Computed values

Q: What does r2SCAN give for a-MoCuAl (atomic ratio Mo:Cu:Al = 61:23:16) (remark: a learned potential made the glass; some cells are partly ordered)?
A: The S_vib(300 K) is 3.80 k_B per atom and the ZPE is 34.5 meV/atom.

Q: What does r2SCAN+rVV10 give for melt-quenched amorphous Si₂Se₃ (remark: a learned potential made the glass)?
A: The S_vib(300 K) is 3.96 k_B per atom and the ZPE is 41.6 meV/atom.

Task: estimate the r2SCAN+rVV10 result for melt-quenched amorphous Zn₂₂.₂In₁₂.₉Ga₉.₃O₅₅.₆ (remark: a learned potential made the glass).
Answer: S_vib(300 K) 2.71 k_B per atom and ZPE 61.0 meV/atom

Q: What does r2SCAN+rVV10 give for melt-quenched amorphous BN:H (39 at.% B, 26 at.% N and 35 at.% H, 1.960 g/cc) (remark: a learned potential made the glass)?
A: The S_vib(300 K) is 0.708 k_B per atom and the ZPE is 196 meV/atom.

Q: What does r2SCAN give for amorphous W74P18Pt8 (remark: a learned potential made the glass)?
A: The S_vib(300 K) is 4.21 k_B per atom and the ZPE is 31.6 meV/atom.

Q: What does r2SCAN+rVV10 give for melt-quenched amorphous BCN:H (38 at.% B, 31 at.% C, 20 at.% N and 11 at.% H, 3.148 g/cc) (remark: a learned potential made the glass; the glass is under strong stress)?
A: The S_vib(300 K) is 0.509 k_B per atom and the ZPE is 177 meV/atom.

Task: estimate the r2SCAN result for a-MoZnAlB (atomic ratio Mo:Zn:Al:B = 44:18:12:26) (remark: a learned potential made the glass).
Answer: S_vib(300 K) 3.03 k_B per atom and ZPE 52.1 meV/atom

Task: estimate the r2SCAN+rVV10 result for melt-quenched amorphous AsSbTe (atomic ratio As:Sb:Te = 50:17:33) (remark: a learned potential made the glass).
Answer: S_vib(300 K) 5.38 k_B per atom and ZPE 22.2 meV/atom

Q: What does r2SCAN+rVV10 give for melt-quenched amorphous GaGeS (atomic ratio Ga:Ge:S = 14:11:75) (remark: a learned potential made the glass)?
A: The S_vib(300 K) is 3.73 k_B per atom and the ZPE is 42.2 meV/atom.

Task: estimate the r2SCAN+rVV10 result for amorphous Sb22Ge8S70 (remark: a learned potential made the glass).
Answer: S_vib(300 K) 4.16 k_B per atom and ZPE 37.2 meV/atom

Task: estimate the r2SCAN+rVV10 result for melt-quenched amorphous Si₃₅.₇Ba₂.₇O₃₇N₂₄.₇ (remark: a learned potential made the glass).
Answer: S_vib(300 K) 1.56 k_B per atom and ZPE 105 meV/atom

Q: What does r2SCAN+rVV10 give for melt-quenched amorphous Sn₂₅.₇Zr₇.₇O₆₆.₇ (remark: a learned potential made the glass)?
A: The S_vib(300 K) is 2.33 k_B per atom and the ZPE is 68.7 meV/atom.